Formula; Space group; Method; Result
cubic CFe2Hf; No. 225; PBEsol; "unit cell volume 172.3 Å³; number of formula units Z 4"
tetragonal K2Se6Sn2Zn; No. 130; r2SCAN+rVV10; unit cell volume (Z = 4) 1299 Å³
Tl2U2TiSe6; C2/m; r2SCAN+rVV10; "unit cell volume (22 atoms) 647.7 Å³; volume per atom 29.44 Å³"
tetragonal AgAlO4Pb; No. 82; r2SCAN; "unit cell volume 695.6 Å³; number of formula units Z 6; volume per atom 16.56 Å³"
triclinic ordered Mg0.4Cd0.4Hg0.2Te0.4Se0.6; No. 1; r2SCAN; "unit cell volume 305.3 Å³; number of atoms in the cell 10"
hexagonal Al3RuSc3Sn2; No. 189; rev-vdW-DF2; "unit cell volume 175.2 Å³; number of atoms in the cell 9"
eta-Cu2In; P63/mmc; PET-OMat-S (machine-learned potential); "unit cell volume 92.27 Å³; number of atoms in the cell 6; volume per atom 15.38 Å³"
rhombohedral HfPSbZr; No. 160; PBEsol; "unit cell volume (hexagonal axes) 243.9 Å³; number of formula units Z 3; volume per atom 20.32 Å³"
trigonal MoSe5Te3W3; No. 156; rev-vdW-DF2; "unit cell volume 267.7 Å³; number of formula units Z 1; volume per atom 22.31 Å³"
hexagonal ordered Hf0.75Ti0.25; No. 194; r2SCAN; "unit cell volume 168.9 Å³; number of atoms in the cell 8; volume per atom 21.11 Å³"
tetragonal Br4Cl2K2Pd; No. 139; r2SCAN+rVV10; unit cell volume (Z = 2) 501.3 Å³
rhombohedral Ni2Te3; No. 166; r2SCAN+rVV10; unit cell volume (hexagonal axes, 30 atoms) 642.6 Å³
hexagonal CuSiY; No. 194; PBE; "unit cell volume 112.3 Å³; number of atoms in the cell 6"
orthorhombic Dy4O4Se3; No. 38; r2SCAN; "unit cell volume 393.4 Å³; number of atoms in the cell 22; volume per atom 17.88 Å³"
tetragonal AlMo4Nb5; No. 123; r2SCAN; "unit cell volume 167.4 Å³; number of formula units Z 1"
ZnSnSe2; Pnma; r2SCAN+rVV10; "unit cell volume (Z = 4) 402.7 Å³; volume per atom 25.17 Å³"